First-principles data

When Sc4ZrN5 (I4/mmm, No. 139) is calculated with DFT (r2SCAN), the conventional cell volume is 230.0 Å³, the number of formula units Z is 2 and the volume per atom is 11.50 Å³.
When HfGeSi2O8 (Immm, No. 71) is calculated with RPBE, the cell volume is 238.8 Å³, the number of formula units Z is 2 and the volume per atom is 9.949 Å³.
We ran WC on AgCuAuSn (F-43m) and found that its conventional cell volume is 274.2 Å³ and its number of atoms in the cell is 16.
When Co3Ni4Sn (Fmmm, No. 69) is calculated with DFT (r2SCAN), the unit cell volume is 377.9 Å³, the number of atoms in the cell is 32 and the volume per atom is 11.81 Å³.